Computed values

Within DFT (r2SCAN), Mg3HfNi8 (R3m, #160) is found to have a resistivity times mean free path along worst axis of 10.8 ×10⁻¹⁶ Ω m².